Calculated properties

Ga₃₂As₈P₂₃N (#21) | r2SCANh | magnetization M: 0.0 Bohr magnetons per atom